wurtzite aluminum antimonide was studied in r²SCAN + SOC (remark: The undoped crystal's own electrons and holes change the coefficient by 10 μV/K or more up to 10¹⁸ per cm³ at 900 K, and the second set's often at heavier doping and lower temperature too. Those values hang on the gap, and on giving electrons and holes the same relaxation time. r2SCAN usually makes a gap too narrow. HSE06 gives these bands a gap of 1.42 eV), where its intrinsic a-axis conductivity per unit relaxation time (σ<sub>a</sub>/τ) at T = 900 K equals 0.0096 ×10¹⁸ per Ω m s and its σ<sub>c</sub>/τ (undoped, 900 K) equals 0.0059 ×10¹⁸ per Ω m s. Within r²SCAN+U, LuNiO3 (space group P21/c) is found to have a mean linear CTE at 300 K of 8.4 ppm/K, an average linear CTE (300–1000 K) of 10.0 ppm/K, a coefficient of thermal expansion at 300 K in the full quasiharmonic approximation of 8.8 ppm/K, a Grüneisen parameter γ at 300 K of 1.57, a thermal pressure slope α<sub>V</sub>·K<sub>T</sub> at 300 K of 4.9 MPa/K and a ΔV<sub>ZP</sub>/V<sub>static</sub> of 0.79 % of volume. The Mg<sub>Hf</sub>-F<sub>i</sub> associate in monoclinic hafnium oxide was studied in HSE (remark: Mg_Hf–F_i can rearrange into a lower defect; F_i can rearrange into a lower defect), where its pairing energy for (Mg<sub>Hf</sub>-F<sub>i</sub>)<sup>-3</sup> formed from Mg<sub>Hf</sub><sup>-2</sup> + F<sub>i</sub><sup>-1</sup> (isolated defects minus complex) equals -0.06 eV. A (110)-oriented surface of CaSbO<sub>4</sub> (space group P-1, No. 2) (11.4 Å thick film) was studied in HSE, where its surface formation energy equals 0.77 J/m². Within r²SCAN, RhPd<sub>2</sub>Pt<sub>5</sub> (space group Fmmm, No. 69) is found to have a density of states at the Fermi energy including spin-orbit interaction of 1.29 per eV per atom. Within r²SCAN, Sc<sub>3</sub>Pd<sub>2</sub>AuIn<sub>3</sub> (space group P-62m, No. 189) is found to have an incompressibility of 105 GPa. calcium (space group P6<sub>3</sub>/mmc, No. 194) was studied in r²SCAN, where its ⟨V<sub>Bader</sub>⟩(Ca) equals 37.4 Å^3. V<sub>5</sub>O<sub>6</sub> (space group C2/m, No. 12) was studied in r²SCAN, where its calculated band gap equals 0.16 eV. Within HSE, GaCr2RhO6 (space group C2/c) is found to have a largest atomic magnetic moment of 2.43 Bohr magnetons, a saturation magnetization of 0.00 T and an energy of the lowest non-ferromagnetic order relative to the ferromagnetic state of -39 meV per magnetic atom. AgCrTiS<sub>4</sub> (space group P2/m, No. 10) was studied in r²SCAN, where its 3p-projected electron count per S site in the occupied bands equals 4.7 and its S 3p-band center vs. VBM (occupied states) equals -3.37 eV. TaMnCo<sub>4</sub> (space group F-43m, No. 216) was studied in r²SCAN, where its calculated band gap equals 0.00 eV. Within r²SCAN+rVV10, indium tin silicon oxide glass (In<sub>0.6</sub>Sn<sub>0.24</sub>Si<sub>0.16</sub>O<sub>1.7</sub>) (remark: a learned potential made the glass) is found to have a harmonic c<sub>V</sub> at 100 K of 0.169 J g⁻¹ K⁻¹, a harmonic c<sub>V</sub> at 150 K of 0.247 J g⁻¹ K⁻¹, a harmonic c<sub>V</sub> at 200 K of 0.308 J g⁻¹ K⁻¹, a harmonic c<sub>V</sub> at 250 K of 0.355 J g⁻¹ K⁻¹, a harmonic c<sub>V</sub> at 300 K of 0.389 J g⁻¹ K⁻¹ and a harmonic c<sub>V</sub> at 400 K of 0.434 J g⁻¹ K⁻¹. The Mg<sub>Al</sub> defect in monoclinic aluminum niobate (in the growth environment that most promotes this defect) was studied in r²SCAN with HSE06 band edges (remark: further charges may be stable), where its formation energy with the Fermi level at midgap equals 1.16 eV. Within r²SCAN with HSE06 band edges, the Al<sub>S</sub> defect in olivine-type magnesium thioaluminate (direct coordinates 0.07 0.25 0.77, Wyckoff symbol 4c) (remark: further charges may be stable) is found to have a PL FWHM (300 K, hole capture, initial charge +1) of 0.51 eV. Within r²SCAN, Ba<sub>12</sub>Au<sub>6</sub>N (space group R-3, No. 148) is found to have a 5p-projected electron count per Ba site in the occupied bands of 6.0, an occupied Ba 5p band center relative to the Fermi level of -14.53 eV, a 5d-projected electron count per Au site in the occupied bands of 9.8, an occupied Au 5d band center relative to the Fermi level of -4.82 eV, a 2p-projected electron count per N site in the occupied bands of 4.8 and an occupied N 2p band center relative to the Fermi level of -2.19 eV. Within r²SCAN, Pd<sub>8</sub>PtGe<sub>2</sub> (space group C2/m, No. 12) is found to have an electric field gradient V<sub>zz</sub> at Ge of 5.45 ×10²¹ V/m², an EFG asymmetry parameter η at the Ge site of 0.54, an absolute value of eQV_zz/h at the germanium nucleus of 25.8 MHz and a Ge NQR frequency ν<sub>NQR</sub> (highest line) of 4.20 MHz. Ag<sub>3</sub>InGa<sub>8</sub>Se<sub>14</sub> (space group Cm, No. 8) was studied in r²SCAN+rVV10, where its Ga 4s-band center vs. VBM (occupied states) equals -7.31 eV, its 4p-projected electron count per Ga site in the occupied bands equals 1.7, its 4p-projected electron count per Se site in the occupied bands equals 4.5 and its Se 4p-band center vs. VBM (occupied states) equals -2.71 eV. Within r²SCAN+rVV10 with HSE06 band edges, the Sb<sub>In</sub> defect in InSb<sub>2</sub>S<sub>4</sub>Cl (space group C2/m, No. 12) (remark: further charges may be stable) is found to have an emission linewidth at 300 K for electron capture by the +2 charge state of 0.45 eV. calcium fluoride (space group P4/mmm, No. 123) was studied in r²SCAN, where its incompressibility equals 87 GPa. As measured, CaF2 (fluorite, Fm-3m) has a bulk modulus of 86.4 GPa (isotropic polycrystalline average). Within r²SCAN+U+rVV10, TlCaVBr<sub>6</sub> (space group C2/c, No. 15) is found to have a nearest-neighbour V–Br distance of 2.56 Å, a nearest-neighbour Ca–Br distance of 2.87 Å and a nearest-neighbour Tl–Br distance of 3.23 Å. Within r²SCAN, Ti<sub>3</sub>Mn<sub>2</sub>Al<sub>3</sub> (space group Immm, No. 71) is found to have a volume of 15.3 Å³/atom. RbNbF6 (space group R-3) was studied in r²SCAN + SOC, where its valence-band spin splitting Δ<sub>v</sub> equals 0.00 meV, its linear spin-splitting coefficient for holes equals 0.00 eV Å, its conduction-band split-off energy equals 0.13 eV, its spin splitting of the conduction band equals 0.00 meV and its k-linear conduction-band spin-splitting coefficient equals 0.00 eV Å. Within GGA-PBEsol, the V<sub>Pt</sub><sup>0</sup> defect (10-fold site) in Pt<sub>5</sub>SnSb (space group P4/mmm, No. 123) (28-atom supercell, referenced to the pure elements) is found to have a formation energy E<sub>f</sub> of 0.76 eV. MgPd<sub>2</sub>Ag<sub>3</sub> (space group P6/mmm, No. 191) was studied in PET-OMat-S (machine-learned potential), where its formation enthalpy equals -0.10 eV/atom.